Q: What does PET-OMat-S (machine-learned potential) give for Sc3Ti3FeBi2 (P-62m)?
A: The cell volume V is 186.7 Å³ and the number of formula units Z is 1.

Q: What does optB88-vdW give for Y2AlSi3 (Imm2)?
A: The volume of the unit cell (Z = 2) is 238.8 Å³ and the volume per atom is 19.90 Å³.